First-principles data

Task: estimate the DFT-PBEsol result for Cu₃Mo₃Pt₂ (P4̄m2).
Answer: lowest Γ-point phonon frequency excluding acoustic modes (imaginary reported as negative) 96.70 cm^-1, ab-plane electron-phonon resistivity at 300 K 25.12 uOhm cm, c-axis resistivity due to electron-phonon scattering at 300 K 73.45 uOhm cm, e-ph coupling constant 0.386 and electronic MFP λe (T = 300 K) 5.068 nm